tetragonal dipotassium tetrachloroplatinate [#123] was studied in r2SCAN+rVV10, where its m* of holes parallel to the (001) plane equals 28 m_0 and its c-axis hole effective mass equals 0.93 m_0.

The (001) surface of Cs3Mg2Cl7 [I4/mmm] was studied in r2SCAN+rVV10, where its E_vac − E_VBM equals 6.01 eV.

Cu2MnSb [P4/mmm] was studied in r²SCAN, where its PDOS(E_F) of copper 3d orbitals per eV per atom of Cu equals 0.12, its PDOS(E_F) of manganese 3d orbitals per eV per atom of Mn equals 0.59, its PDOS(E_F) of antimony 5s orbitals per eV per atom of Sb equals 0.049 and its PDOS(E_F) of antimony 5p orbitals per eV per atom of Sb equals 0.41.

The boron vacancy in rhombohedral K2Zr(BO3)2 [#166] was studied in HSE06, where its trap level E_t − E_v (+1/+2) equals 0.52 eV, its trap depth E_c − E_t (+1/+2) equals 4.78 eV, its trap level E_t − E_v (−1/+1) equals 2.03 eV, its trap depth E_c − E_t (−1/+1) equals 3.27 eV, its trap level E_t − E_v (−3/−1) equals 2.56 eV and its trap depth E_c − E_t (−3/−1) equals 2.74 eV.

NbVO4 [P21/c] was studied in r2SCAN+U, where its B/G equals 2.15, its speed of sound (longitudinal) equals 8.27 km/s, its S-wave velocity V_S equals 4.43 km/s, its average sound velocity equals 4.95 km/s, its Debye temperature θ_D equals 660 K and its glass limit of κ_lat equals 1.9 W m-1 K-1.

Within HSE06, orthorhombic Ga2AlAsSb2 [#44] (remark: doubtful) is found to have an average electron effective mass of 0.07 m_0.

Within PBEsol, rhombohedral In2Al5P4As3 [#160] is found to have a hole effective mass (harmonic mean over directions) of 0.242 m_0.

rhombohedral Sb8Se9 [#166] was studied in r2SCAN+rVV10, where its ε_2^inter(0.5 eV) equals 9.3, its ε_2^inter(0.75 eV) equals 9.7, its ε_2^inter(1 eV) equals 12, its ε_2^inter(1.25 eV) equals 16, its ε_2^inter(1.5 eV) equals 20 and its ε_2^inter(2 eV) equals 31.

Within r²SCAN, HfCoGe2 [P4/nmm] is found to have an elastic stiffness constant C33 of 201.3 GPa, an elastic stiffness constant C44 of 103.7 GPa, a Voigt-Reuss-Hill Poisson ratio ν_VRH of 0.247, a polycrystalline longitudinal elastic wave velocity v_l of 5.069 km/s, an isotropic aggregate V_S of 2.938 km/s and a θ_D from the mean sound velocity of 388.4 K.

Within r2SCAN+SOC, PtCoO2 delafossite ((10-10) biaxial strain, ε = +3%) (remark: doubtful: the average over energy may be far from the value at the Fermi level itself, and can even change the other way) is found to have a D(E) averaged from about 0.2 eV below to about 0.2 eV above E_F of 0.177 states/eV per atom.

Within r²SCAN, HgPbSe [P4/nmm] is found to have a formation energy of -0.42 eV per atom.

Within r2SCAN+U, AgCoPO4 [I-4] is found to have a formation energy of -1.75 eV per atom.

Within WC, tetragonal gadolinium tin nitride GdSnN [#129] (pressure: 1 GPa) is found to have a net magnetic moment μ of 2.19 μB/atom.

triclinic C12H14N2O [#2] was studied in r2SCAN+rVV10 shifted to the HSE06 gap, where its computed optical absorption onset relative to E_g equals 0.04 eV, its direct absorption onset at α = 10 μm⁻¹ equals 3.63 eV, its α at 589 nm (direct transitions only) equals 0.00 per μm and its limiting efficiency of a 0.5-micrometre-thick solar cell based on the direct absorption spectrum equals 15.0 %.

Within r²SCAN, ScTiAl2 [P4/mmm] is found to have an absolute value of the nuclear quadrupole coupling constant of titanium of 0.421 MHz, a highest zero-field quadrupole resonance frequency of the Ti nuclei of 0.090 MHz, an electric field gradient V_zz at Al of -2.64 ×10²¹ V/m², an aluminum electric field gradient (EFG) asymmetry parameter of 0.03, an absolute value of the nuclear quadrupole coupling constant of aluminum of 9.35 MHz and a highest zero-field quadrupole resonance frequency of the Al nuclei of 2.80 MHz.

PbLu5Y6O18 [Pm] was studied in r²SCAN, where its mean atomic volume equals 14.6 Å3/atom.

Within HSE06+BSE, cubic Rn [#229] is found to have a binding energy E_b of the lowest-energy direct exciton of 1.116 eV, an energy of the lowest optically active exciton of 4.950 eV and a RI at 589 nm (incl. excitons) of 1.714.

Within TM, CrRh2 [I4/mmm] is found to have a mean atomic volume of 12.9 Å3/atom.

Within r²SCAN, a slab cut parallel to the (10-11) plane of zirconium oxide Zr3O2 (ca. 12 Å thick, outermost zirconium exchanged for titanium) is found to have a highest spin magnetic moment among all atomic sites of 0.425 μ_B.

tetragonal YCuOTe [#129] was studied in r²SCAN, where its bulk modulus equals 82 GPa.

Within r²SCAN, rock salt silver monochloride is found to have an average electron effective mass of 0.29 m_0. In experiments on it, the electron mass is 0.431 m_e (polaron mass, cyclotron resonance).

Within r2SCAN-L, tetragonal titanium nickel silicide Ti2NiSi2 [#127] is found to have a mean atomic volume of 13.8 Å3/atom.

Ba6Y2W3O18 [R-3m] was studied in r²SCAN, where its electric field gradient V_zz at Y equals 0.98 ×10²¹ V/m² and its yttrium electric field gradient (EFG) asymmetry parameter equals 0.00.

Within r2SCAN+U, triclinic MgCrSF5 [#2] is found to have a spontaneous polarization of 0.0 μC/cm2.

MgRh2Te4 [C2/m] was studied in r²SCAN, where its exfoliation energy per unit area equals 9.8 meV Å⁻².

Within r2SCAN+rVV10, triclinic C16H28CuN2O10S4 [#2] is found to have a paramagnetic Curie temperature θ_p of -1.9 K.

orthorhombic manganese gallium tungsten oxide MnGa2WO8 [#65] was studied in r2SCAN+U, where its root-mean-square displacement of Mn along one axis at 0 K equals 0.035 Å, its root-mean-square displacement of Ga along one axis at 0 K equals 0.038 Å, its root-mean-square displacement of W along one axis at 0 K equals 0.028 Å and its root-mean-square displacement of O along one axis at 0 K equals 0.052 Å.

Within r2SCAN+U, triclinic Cs4CuGe2O7 [#2] is found to have an energy above the convex hull of 8 meV atom⁻¹ and a mass per unit volume of 4.59 g/cc.

Within v2-sregTM, NaAgHgGeSSe3 [P1] (-2% biaxial strain in the (010) plane) is found to have a computed E_g (direct) of 0.634 eV.

Hf4MnPd [P4/mmm] was studied in r²SCAN, where its electron population outside the atomic regions per formula unit equals 0.40.

hexagonal osmium boride Os2B [#194] was studied in r²SCAN, where its mean atomic volume equals 11.6 Å3/atom.

Within r2SCAN+rVV10, C17H14FeO3 [P-1] is found to have a VB1–VB2 splitting of 0.01 eV.